cubic boron monoarsenide [F-43m, #216]
functional: DFT-PBE
cell volume V: 111.7 Å³
number of formula units Z: 4

Ba3Ga4 [Immm]
functional: DFT-r2SCAN
cell volume V (Z = 2): 458.2 Å³
volume per atom: 32.73 Å³

LiGaS2 [Pna21]
functional: vdW-DF-cx
cell volume V: 321.0 Å³
number of formula units Z: 4

AuGe<sub>7</sub>V<sub>16</sub>O<sub>48</sub> [P1, #1]
functional: DFT-HSE06
cell volume V: 735.1 Å³
number of formula units Z: 1
volume per atom: 10.21 Å³

Pd<sub>2</sub>CoCuIn<sub>8</sub> [P422, #89]
functional: PET-OMat-S (machine-learned potential)
cell volume V (12 atoms): 244.7 Å³
volume per atom: 20.39 Å³

TaMoFe<sub>4</sub> [P-3m1, #164]
functional: DFT-r2SCAN
cell volume V: 159.0 Å³
number of formula units Z: 2
volume per atom: 13.25 Å³

Sr<sub>4</sub>Sb<sub>2</sub>S [I-42d, #122]
functional: r2SCAN+rVV10
cell volume V (28 atoms): 917.8 Å³
volume per atom: 32.78 Å³

CuSi<sub>31</sub>B<sub>16</sub>P<sub>16</sub> [C2, #5]
functional: DFT-r2SCAN
cell volume V: 1947 Å³
number of formula units Z: 2

NiPdAl<sub>2</sub> [P2<sub>1</sub>/m, #11]
functional: DFT-PBE
cell volume V (8 atoms): 109.1 Å³

Rh (elemental rhodium) [P6<sub>3</sub>/mmc, #194]
functional: MS2
cell volume V: 54.77 Å³
number of atoms in the cell: 4

Tl2In2IClBr2 [P4mm]
functional: MACE-MPA-0 (machine-learned potential)
cell volume V: 289.0 Å³
number of formula units Z: 1

MnNiSi [P-62m, #189]
functional: DFT-r2SCAN
cell volume V: 108.8 Å³
number of formula units Z: 3
volume per atom: 12.09 Å³

TiRh [P4/mmm]
functional: PET-OMat-S (machine-learned potential)
cell volume V: 30.00 Å³
number of formula units Z: 1

MnVRh<sub>10</sub> [Imm2, #44]
functional: SevenNet-0 (machine-learned potential)
remark: not the ground state
cell volume V: 336.9 Å³
number of formula units Z: 2

Ti2Se3 [P21/m]
functional: r2SCAN+D3(BJ)
cell volume V: 200.4 Å³
number of formula units Z: 2
volume per atom: 20.04 Å³

La<sub>2</sub>Pd<sub>3</sub>ZnGe<sub>4</sub> [P-4m2, #115]
functional: DFT-r2SCAN
cell volume V (10 atoms): 195.0 Å³
volume per atom: 19.50 Å³